Computed values

Task: estimate the r2SCAN+DMFT at 600 K with a fixed double counting, paramagnetic result for HfTi7MnB18 (R3m) (double counting: fixed, bands: r2scan, kelvin: 600).
Answer: DMFT instantaneous local magnetic moment 2.57 Bohr magnetons